Simulation summary

Within r2SCAN+rVV10, Si1 Te4 Zn2 (I-42m, no. 121) is found to have a band centre from the valence band top (filled shells, Te 5p) of -2.31 eV. FeThCl6 (C2/c) was studied in r2SCAN+U+rVV10, where its band centre from the valence band top (filled shells, Cl 3p) equals -2.35 eV. Within r2SCAN+rVV10, CaYAuTe3 (Cmcm) is found to have a band centre from the valence band top (filled shells, Te 5p) of -2.85 eV. Br2 Cl4 Na2 Pu1 (C2/m, no. 12) was studied in r2SCAN+U, where its band centre from the valence band top (filled shells, Cl 3p) equals -2.08 eV. Ba2 Mg1 Te5 U1 (Cmc21, no. 36) was studied in r2SCAN+rVV10, where its band centre from the valence band top (filled shells, Te 5s) equals -10.46 eV, its electrons per atom (filled shells, Te 5p) equals 4.9 and its band centre from the valence band top (filled shells, Te 5p) equals -2.05 eV. Within r2SCAN+rVV10, Br6 Rh1 Tl1 (C2/m, no. 12) is found to have a band centre from the valence band top (filled shells, Br 4p) of -2.15 eV. As1 Bi1 K2 Yb2 (P4mm, no. 99) was studied in r2SCAN+rVV10, where its band centre from the valence band top (filled shells, Bi 6s) equals -10.83 eV, its electrons per atom (filled shells, Bi 6p) equals 4.1, its band centre from the valence band top (filled shells, Bi 6p) equals -2.21 eV, its electrons per atom (filled shells, As 4s) equals 1.5, its band centre from the valence band top (filled shells, As 4s) equals -10.62 eV and its electrons per atom (filled shells, As 4p) equals 4.1. Cl6 Li1 Pb2 Rb1 (R3, no. 146) was studied in r2SCAN+rVV10, where its band centre from the valence band top (filled shells, Cl 3p) equals -2.05 eV. Au1 Cs2 Se4 Ta1 (Fddd, no. 70) was studied in r2SCAN+rVV10, where its band centre from the valence band top (filled shells, Se 4p) equals -2.49 eV. C2H7B7ClIP2 (P21/c) was studied in r2SCAN+rVV10, where its band centre from the valence band top (filled shells, I 5p) equals -1.25 eV, its electrons per atom (filled shells, Cl 3p) equals 5.3 and its band centre from the valence band top (filled shells, Cl 3p) equals -2.94 eV. Within r2SCAN+U+rVV10, Cl6 Sn1 Ti1 Tl1 (C2/c, no. 15) is found to have a band centre from the valence band top (filled shells, Sn 5s) of -5.11 eV, an electrons per atom (filled shells, Sn 5p) of 1.3, an electrons per atom (filled shells, Cl 3p) of 5.4 and a band centre from the valence band top (filled shells, Cl 3p) of -3.27 eV. Within r2SCAN+U+rVV10, Br6 Tl3 W1 (P21/c, no. 14) is found to have a band centre from the valence band top (filled shells, Br 4p) of -2.31 eV. Br6 Ge1 Rb2 (Fm-3m, no. 225) was studied in r2SCAN+rVV10, where its band centre from the valence band top (filled shells, Br 4p) equals -1.52 eV. AgSbS2 (silver antimony sulfide) (P21/m, no. 11) was studied in r2SCAN+rVV10, where its band centre from the valence band top (filled shells, S 3p) equals -3.15 eV. Within r2SCAN+rVV10, Cs2PbS2 (P21/c) is found to have a band centre from the valence band top (filled shells, S 3p) of -1.37 eV. Br6 Cs2 Na1 U1 (Fm-3m, no. 225) was studied in r2SCAN+U, where its band centre from the valence band top (filled shells, Br 4p) equals -3.42 eV.